Calculated properties

formula  symmetry  functional  result  measured
FeSi7H6  P-43m  r2SCAN  density 2.60 g/cc; energy above the convex hull of competing phases 162 meV/atom; cohesive energy (E_coh) 3.57 eV/atom  -
α-Mg₂V₂O₇  -  r2SCAN  density 3.39 g/cc; energy above the convex hull of competing phases -10 meV/atom; cohesive energy (E_coh) 5.75 eV/atom  Mg2V2O7 (triclinic, P-1): density = 3.26 g/cm³ (calculated from X-ray cell)
ScV₂O₄  I4₁/amd  r2SCAN+U  density 4.41 g/cc  -
PuSe₂  P4/nmm  r2SCAN  density 9.30 g/cc  -